First-principles data

NaSr2AcTe4 in P2/m / HSE06 hybrid DFT / volume of the unit cell (Z = 1): 297.4 Å³